Calculated properties

Ba3Bi2TeO9 (space group P-3c1) by r2SCAN => highest longitudinal-optic (LO) polar mode frequency 667 cm^-1
K2SbF5 (space group Cmcm) by r2SCAN (remark: has imaginary modes) => highest longitudinal-optic (LO) polar mode frequency 571 cm^-1